Simulation summary

r2SCAN+rVV10 predicts that Hg3BeTe4 (space group I-42m) has a net magnetisation per formula unit of 0.00 μ_B.
OFR2 gives CrRuVZr (space group P4mm) (remark: another spin order may be lower) a net magnetisation per formula unit of 0.59 μ_B.
HSE06 gives InO6SbSi (space group P312) a net magnetisation per formula unit of 0.00 μ_B.
r²SCAN predicts that Zn4HfN4 (space group Cmcm) has a net magnetisation per formula unit of 0.00 μ_B.
r2SCAN+rVV10 predicts that tetrafluorophosphorane (space group Cmcm) has a net magnetisation per formula unit of 0.00 μ_B.
r2SCAN+U gives Cr2F8MoNa (space group C2/m) a net magnetisation per formula unit of 0.00 μ_B.
r2SCAN+rVV10 predicts that AsCu3Te4 (space group I-42m) has a net magnetisation per formula unit of 0.00 μ_B.
r²SCAN predicts that Sc2CrNpO8 (space group Cmmm) has a net magnetisation per formula unit of 0.00 μ_B.
r²SCAN predicts that B2Be2Nb (space group P4/mbm) has a net magnetisation per formula unit of 0.00 μ_B.
r²SCAN predicts that BaF7GaSn (space group P-1) has a net magnetisation per formula unit of 0.00 μ_B.
r2SCAN+U predicts that lithium nickel vanadate (space group Imma) has a net magnetisation per formula unit of 0.00 μ_B.
r²SCAN gives Ga2La (space group P6/mmm) a net magnetisation per formula unit of 0.00 μ_B.
HSE06 gives orthorhombic calcium titanium trioxide (space group Pnma) a net magnetisation per formula unit of 0.00 μ_B.
WC predicts that Co2CuAl2 (space group I4/mmm) (remark: another spin order may be lower) has a net magnetisation per formula unit of 2.26 μ_B.
PBE gives ISSc (space group P6_3mc) a net magnetisation per formula unit of 0.00 μ_B.
r²SCAN gives YCu3Ga4O12 (space group C2/m) a net magnetisation per formula unit of 0.00 μ_B.
r²SCAN gives RbHf6N7 (space group P3m1) a net magnetisation per formula unit of 0.00 μ_B.
r²SCAN gives AsNaSeTe (space group Cc) a net magnetisation per formula unit of 0.00 μ_B.
r²SCAN gives FeMn2O6Ta (space group P1) a net magnetisation per formula unit of 5.0 μ_B.
r2SCAN+U predicts that AcGaO3 (space group R-3c) has a net magnetisation per formula unit of 0.00 μ_B.
r²SCAN gives Al3VO6 (space group Pna21) (remark: the magnetic order is undecided) a net magnetisation per formula unit of 2.0 μ_B.
r²SCAN predicts that C2Ti2V (space group C2/m) has a net magnetisation per formula unit of 0.00 μ_B.
r²SCAN gives Ti6NbN7 (space group R-3) a net magnetisation per formula unit of 0.00 μ_B.
r2SCAN+rVV10 gives CaLi4Si2Sr (space group R-3m) a net magnetisation per formula unit of 0.00 μ_B.